Simulation summary

## rutile SnO2 (space group P4_2/mnm)
SOGGA results
unit cell volume: 72.91 Å³
number of formula units Z: 2

## MgZnNiPtS4 (space group P1)
r2SCAN+rVV10 results
cell volume V: 276.0 Å³
number of formula units Z: 2

## β-LiAl
PET-OMAD-S (machine-learned potential) results
unit-cell volume (Z = 8): 252.2 Å³

## Ag4P2O7 (space group Fmm2)
r2SCAN meta-GGA results
volume of the unit cell (52 atoms): 770.6 Å³
volume per atom: 14.82 Å³